Within PBEsol, CuO in P42/mmc is found to have a bulk modulus K of 167 GPa. cubic ZrPdZnIn intermetallic in F-43m was studied in r2SCAN, where its σ_abs/V for a small spherical nanoparticle in water at λ = 400–700 nm equals 14 μm²/μm³ and its σ_abs/V for a small spherical nanoparticle in water at λ = 700–1350 nm equals 5.0 μm²/μm³. Ba8IrAu2 in C2/m was studied in r2SCAN, where its computed energy band gap equals 0.00 eV. orthorhombic Ba2CuAs3 (barium copper arsenide) in Fmmm was studied in r2SCAN+rVV10, where its volume equals 26.9 Å3/atom. Li4GaIrO6 in C2 was studied in r2SCAN, where its number of 2p electrons per oxygen atom in filled states equals 5.1 and its oxygen 2p band centre (filled states only, valence band top at zero) equals -3.69 eV. hexagonal K3Nb3O13Si2 in P-62c was studied in r2SCAN, where its r2SCAN band gap without spin-orbit coupling equals 2.76 eV. Within r2SCAN+rVV10, monoclinic Se3SnTe2Y6 in C2/m is found to have a ρλ along the worst axis of 29.3 ×10⁻¹⁶ Ω m². trigonal SnCdTe2 (tin cadmium telluride) in P3m1 (on the lattice of SnZnTe2) was studied in r2SCAN, where its computed energy band gap equals 0.00 eV.